First-principles data

optB88-vdW gives tetragonal Ir1 Mo2 Rh1 [P4/mmm] a conventional cell volume (4 atoms) of 59.74 Å³ and a volume per atom of 14.93 Å³.
PBEsol predicts that Ca2Al2O5 [Ima2] has a conventional cell volume (Z = 4) of 405.7 Å³.
LDA predicts that Zr3TaN [Pm-3m] has a conventional cell volume of 86.16 Å³ and a number of formula units Z of 1.
rev-vdW-DF2 predicts that hafnium zirconate [P-4m2] has a conventional cell volume (6 atoms) of 67.12 Å³.
rVV10 predicts that monoclinic C₁₂H₁₄N₂O₂S₄ [P2₁/c] has a conventional cell volume (Z = 2) of 725.9 Å³.
PBEsol gives B11 TiAg [P4/nmm] a conventional cell volume of 66.42 Å³ and a number of formula units Z of 2.
PET-OMat-S (machine-learned potential) gives cubic Ni1 Pd1 Rh4 S8 [F-43m] a conventional cell volume of 950.9 Å³ and a number of atoms in the cell of 56.
PET-OMAD-S (machine-learned potential) predicts that CrB-type calcium monosilicide has a conventional cell volume of 184.1 Å³, a number of atoms in the cell of 8 and a volume per atom of 23.01 Å³.
PBEsol gives rhombohedral Ca1 F6 Rh1 [R-3] a conventional cell volume (hexagonal axes, 24 atoms) of 370.7 Å³.
PET-MAD-S 1.6 (machine-learned potential) predicts that orthorhombic Ga5 Zr3 [Pmmm] has a conventional cell volume of 145.2 Å³ and a number of atoms in the cell of 8.
MACE-MPA-0 (machine-learned potential) predicts that V6Mo3ZnRu2 [Immm] has a conventional cell volume (Z = 2) of 337.2 Å³.
r2SCAN predicts that orthorhombic Al1 Cr1 Fe1 Re1 [Pmmm] has a conventional cell volume (Z = 1) of 49.74 Å³.